Computed values

| compound | space group | method | remark | result |
|---|---|---|---|---|
| BiMnO3 | R3c | DFT (LDA) | - | net magnetic moment 4.0 μB/formula unit |
| Cd7HgAg16Si8S32 | #8 | r²SCANh | - | total magnetic moment 0.00 μB per formula unit |
| Li2Zn2S3 | P42/nmc | DFT (r2SCAN) | - | total magnetic moment 0.00 μB per formula unit |
| PdCoFe2 | #123 | RPBE | another spin order may be lower | total magnetic moment per formula unit 7.94 μB |
| Bi2SiS5 | #14 | HSE06+D3 | - | magnetic moment 0.00 μB/formula unit |
| Li2MgC2O6 | #148 | DFT (r2SCAN) | - | total spin moment per formula unit 0.00 μB |
| MoCoGeAs | P21/m | DFT (r2SCAN) | - | total magnetic moment 0.00 μB per formula unit |
| TaWC2 | R-3m | DFT (r2SCAN) | - | magnetic moment 0.00 μB/formula unit |
| orthoferrite SmFeO3 | - | DFT (LDA) | 4f moments left out | net moment per formula unit 2.42 μB |
| Hf3LiB8 | #191 | DFT (r2SCAN) | - | net moment 0.00 μB/formula unit |
| NiFe3Mn4 | #123 | DFT (PBEsol) | another spin order may be lower | total magnetization per formula unit 13.37 μ_B |
| Sn2Nb2Zr3Si | #194 | DFT (r2SCAN) | - | total spin moment 0.00 μB per formula unit |
| Ga8GdLiNa2 | #191 | PBE+U | - | net moment 0.00 μB/formula unit |
| Sm4SbSe3 | #139 | DFT (r2SCAN) | another spin order may be lower | magnetic moment per formula unit 23.00 μB |
| Ni3Pt4Ga | I4/mmm | DFT (r2SCAN) | - | net magnetic moment 3.40 μB per formula unit |
| CdLi4Ge2TeS6 | #9 | r²SCAN+rVV10 | - | magnetic moment 0.00 μB per formula unit |
| AlLaP2 | #62 | DFT (r2SCAN) | - | total spin moment 0.00 μB/formula unit |
| NiNb4Zr4 | #139 | DFT (r2SCAN) | - | magnetic moment 0.00 μB per formula unit |
| Cs3SeO4F | #215 | r²SCAN+rVV10 | - | magnetic moment 0.00 μB per formula unit |
| Mo3W3CuO18 | #143 | DFT (r2SCAN) | - | total spin moment 0.00 μB per formula unit |
| GaNi3Pd4 | #139 | DFT (PBEsol) | another spin order may be lower | total magnetic moment 2.47 μB per formula unit |
| Co3Fe2MnSi6 | #12 | DFT (PBEsol) | another spin order may be lower | magnetic moment 1.39 μB per formula unit |
| RhFeS4 | #14 | DFT (r2SCAN) | - | magnetic moment 0.86 μB/formula unit |
| TiAl2 | I41/amd | DFT (r2SCAN) | - | magnetic moment 0.00 μB/formula unit |